Simulation summary

BaCaCr2O8 [P-3m1], holes
functional: HSE06+SOC
maximum power factor divided by relaxation time at 300 K: 11 ×10¹⁰ W/(m K² s)
maximum power factor divided by relaxation time at 600 K: 21 ×10¹⁰ W/(m K² s)
maximum power factor divided by relaxation time at 900 K: 26 ×10¹⁰ W/(m K² s)

monoclinic InSe [C2/m, #12], negative charge carriers (e⁻)
functional: r2SCAN+SOC
peak thermoelectric power factor per relaxation time at 300 K for a thermopower magnitude of 100 μV/K or more: 8.2 ×10¹⁰ W/(m K² s)
peak thermoelectric power factor per relaxation time at 600 K for a thermopower magnitude of 100 μV/K or more: 62 ×10¹⁰ W/(m K² s)

CdZnTe2 [P-4m2], holes
functional: r2SCAN+SOC
maximum power factor divided by relaxation time at 300 K: 5.5 ×10¹⁰ W/(m K² s)
maximum power factor divided by relaxation time at 600 K: 16 ×10¹⁰ W/(m K² s)
maximum power factor divided by relaxation time at 900 K: 31 ×10¹⁰ W/(m K² s)

InGaO2 [R-3m], electrons
functional: HSE06+SOC
peak thermoelectric power factor per relaxation time at 300 K for a thermopower magnitude of 100 μV/K or more: 12 ×10¹⁰ W/(m K² s)
peak thermoelectric power factor per relaxation time at 600 K for a thermopower magnitude of 100 μV/K or more: 50 ×10¹⁰ W/(m K² s)

MgS [R3m], holes
functional: r2SCAN+SOC
maximum power factor divided by relaxation time at 300 K: 7.1 ×10¹⁰ W/(m K² s)

Ba₂B₁₀O₁₇ [P-1, #2], hole-type charge carriers
functional: HSE06+SOC
remark: The holes are so heavy that they may hop rather than move in bands, which the calculation assumes
maximum power factor divided by relaxation time at 300 K: 4.1 ×10¹⁰ W/(m K² s)
maximum power factor divided by relaxation time at 600 K: 4.6 ×10¹⁰ W/(m K² s)
maximum power factor divided by relaxation time at 900 K: 4.5 ×10¹⁰ W/(m K² s)

Sr3B6O11F2 [P21], electrons
functional: HSE06+SOC
maximum power factor divided by relaxation time at 300 K: 3.2 ×10¹⁰ W/(m K² s)
maximum power factor divided by relaxation time at 600 K: 8.8 ×10¹⁰ W/(m K² s)
maximum power factor divided by relaxation time at 900 K: 16 ×10¹⁰ W/(m K² s)

Ba3Sr4O7 [Immm], electrons
functional: r2SCAN+SOC
peak thermoelectric power factor per relaxation time at 600 K for a thermopower magnitude of 100 μV/K or more: 23 ×10¹⁰ W/(m K² s)

BaYAgSe₃ (barium yttrium silver selenide) [Cmcm, #63], hole-type charge carriers
functional: HSE06+SOC
maximum power factor divided by relaxation time at 300 K: 4.6 ×10¹⁰ W/(m K² s)
maximum power factor divided by relaxation time at 600 K: 14 ×10¹⁰ W/(m K² s)
maximum power factor divided by relaxation time at 900 K: 23 ×10¹⁰ W/(m K² s)

Ba4Te2SeS [P2/m], holes
functional: HSE06+SOC
peak thermoelectric power factor per relaxation time at 300 K for a thermopower magnitude of 100 μV/K or more: 3.2 ×10¹⁰ W/(m K² s)
peak thermoelectric power factor per relaxation time at 600 K for a thermopower magnitude of 100 μV/K or more: 15 ×10¹⁰ W/(m K² s)

Ba2ZnBi2 [Ibam], electrons
functional: HSE06+SOC
maximum power factor divided by relaxation time at 300 K: 4.0 ×10¹⁰ W/(m K² s)
maximum power factor divided by relaxation time at 600 K: 14 ×10¹⁰ W/(m K² s)
maximum power factor divided by relaxation time at 900 K: 28 ×10¹⁰ W/(m K² s)

BaSrPdO₃ (barium strontium palladium oxide) [C2/m, #12], negative charge carriers (e⁻)
functional: r2SCAN+SOC
remark: The undoped crystal's own electrons and holes change the coefficient by 10 μV/K or more up to 10¹⁹ per cm³ at 600 K and up to 10¹⁹ at 900 K, and the second set's often at heavier doping and lower temperature too. Those values hang on the gap, and on giving electrons and holes the same relaxation time. r2SCAN usually makes a gap too narrow. HSE06 gives these bands a gap of 2.01 eV
maximum power factor divided by relaxation time at 300 K: 26 ×10¹⁰ W/(m K² s)
maximum power factor divided by relaxation time at 600 K: 50 ×10¹⁰ W/(m K² s)
maximum power factor divided by relaxation time at 900 K: 71 ×10¹⁰ W/(m K² s)

Li3NbO4 [P2/c], holes
functional: r2SCAN+SOC
maximum power factor divided by relaxation time at 300 K: 17 ×10¹⁰ W/(m K² s)
maximum power factor divided by relaxation time at 600 K: 28 ×10¹⁰ W/(m K² s)
maximum power factor divided by relaxation time at 900 K: 33 ×10¹⁰ W/(m K² s)

LaAgZnAs₂ (lanthanum silver zinc arsenide) [P3m1, #156], negative charge carriers (e⁻)
functional: HSE06+SOC
maximum power factor divided by relaxation time at 300 K: 18 ×10¹⁰ W/(m K² s)
maximum power factor divided by relaxation time at 600 K: 55 ×10¹⁰ W/(m K² s)
maximum power factor divided by relaxation time at 900 K: 95 ×10¹⁰ W/(m K² s)

CdZnSi₂As₄ [I-4, #82], negative charge carriers (e⁻)
functional: HSE06+SOC
maximum power factor divided by relaxation time at 300 K: 15 ×10¹⁰ W/(m K² s)
maximum power factor divided by relaxation time at 600 K: 53 ×10¹⁰ W/(m K² s)
maximum power factor divided by relaxation time at 900 K: 97 ×10¹⁰ W/(m K² s)

intermetallic TmAuSn [F-43m, #216], negative charge carriers (e⁻)
functional: HSE06
maximum power factor divided by relaxation time at 300 K: 15 ×10¹⁰ W/(m K² s)
maximum power factor divided by relaxation time at 600 K: 36 ×10¹⁰ W/(m K² s)
maximum power factor divided by relaxation time at 900 K: 60 ×10¹⁰ W/(m K² s)

HP-Bi2O3 [P31c], electrons
functional: HSE06+SOC
maximum power factor divided by relaxation time at 300 K: 3.4 ×10¹⁰ W/(m K² s)
maximum power factor divided by relaxation time at 600 K: 11 ×10¹⁰ W/(m K² s)
maximum power factor divided by relaxation time at 900 K: 19 ×10¹⁰ W/(m K² s)

BaAlTaO5 [C2/c], electrons
functional: r2SCAN+SOC
maximum power factor divided by relaxation time at 300 K: 26 ×10¹⁰ W/(m K² s)
maximum power factor divided by relaxation time at 600 K: 40 ×10¹⁰ W/(m K² s)
maximum power factor divided by relaxation time at 900 K: 51 ×10¹⁰ W/(m K² s)

Lu₃AlO₆ (lutetium aluminum oxide) [R-3, #148], negative charge carriers (e⁻)
functional: r2SCAN+SOC
peak thermoelectric power factor per relaxation time at 300 K for a thermopower magnitude of 100 μV/K or more: 2.7 ×10¹⁰ W/(m K² s)
peak thermoelectric power factor per relaxation time at 600 K for a thermopower magnitude of 100 μV/K or more: 6.9 ×10¹⁰ W/(m K² s)
peak thermoelectric power factor per relaxation time at 900 K for a thermopower magnitude of 100 μV/K or more: 12 ×10¹⁰ W/(m K² s)

Na₂SiO₃ [Cmc2₁, #36], negative charge carriers (e⁻)
functional: r2SCAN+SOC
maximum power factor divided by relaxation time at 300 K: 2.9 ×10¹⁰ W/(m K² s)
maximum power factor divided by relaxation time at 600 K: 8.1 ×10¹⁰ W/(m K² s)
maximum power factor divided by relaxation time at 900 K: 15 ×10¹⁰ W/(m K² s)

BaYSe₂F [P4/mmm, #123], hole-type charge carriers
functional: r2SCAN+SOC
maximum power factor divided by relaxation time at 300 K: 10 ×10¹⁰ W/(m K² s)
maximum power factor divided by relaxation time at 600 K: 33 ×10¹⁰ W/(m K² s)
maximum power factor divided by relaxation time at 900 K: 58 ×10¹⁰ W/(m K² s)

TaO(PO₄) [Pnma, #62], negative charge carriers (e⁻)
functional: HSE06+SOC
maximum power factor divided by relaxation time at 300 K: 24 ×10¹⁰ W/(m K² s)
maximum power factor divided by relaxation time at 600 K: 38 ×10¹⁰ W/(m K² s)
maximum power factor divided by relaxation time at 900 K: 44 ×10¹⁰ W/(m K² s)

rutile MgF2 [P42/mnm], electrons
functional: r2SCAN+SOC
maximum power factor divided by relaxation time at 300 K: 3.1 ×10¹⁰ W/(m K² s)
maximum power factor divided by relaxation time at 600 K: 8.6 ×10¹⁰ W/(m K² s)
maximum power factor divided by relaxation time at 900 K: 16 ×10¹⁰ W/(m K² s)

SrCu₂SiSe₄ [I222, #23], hole-type charge carriers
functional: HSE06+SOC
maximum power factor divided by relaxation time at 300 K: 2.7 ×10¹⁰ W/(m K² s)
maximum power factor divided by relaxation time at 600 K: 7.3 ×10¹⁰ W/(m K² s)
maximum power factor divided by relaxation time at 900 K: 13 ×10¹⁰ W/(m K² s)